Calculated properties

r²SCAN run on CaLaRu2Si2 (space group P4mm, No. 99) finished: plasma energy ħω_p = 2.85 eV, r.m.s. Fermi speed = 3.32 ×10⁵ m/s, electrical resistivity times electron MFP = 21.8 ×10⁻¹⁶ Ω m², min. plasma freq. = 2.81 eV, maximum Drude plasma frequency = 2.92 eV, ρ × λ (best axis) = 20.5 ×10⁻¹⁶ Ω m²
r2SCAN+rVV10 run on In4As3S (space group I-42m, No. 121) finished: plasma energy ħω_p = 3.37 eV, r.m.s. Fermi speed = 7.05 ×10⁵ m/s, electrical resistivity times electron MFP = 31.1 ×10⁻¹⁶ Ω m², min. plasma freq. = 3.12 eV, maximum Drude plasma frequency = 3.49 eV, ρ × λ (best axis) = 29.4 ×10⁻¹⁶ Ω m²
r²SCAN run on Rh2Cu5 (space group C2/c, No. 15) finished: plasma energy ħω_p = 2.88 eV, r.m.s. Fermi speed = 2.20 ×10⁵ m/s, electrical resistivity times electron MFP = 14.4 ×10⁻¹⁶ Ω m², min. plasma freq. = 2.45 eV, maximum Drude plasma frequency = 3.15 eV, ρ × λ (best axis) = 12.5 ×10⁻¹⁶ Ω m²
r²SCAN run on Nb9Pt4Ge (space group I4/mcm, No. 140) finished: plasma energy ħω_p = 2.24 eV, r.m.s. Fermi speed = 2.00 ×10⁵ m/s, electrical resistivity times electron MFP = 21.8 ×10⁻¹⁶ Ω m², min. plasma freq. = 2.00 eV, maximum Drude plasma frequency = 2.66 eV, ρ × λ (best axis) = 16.7 ×10⁻¹⁶ Ω m²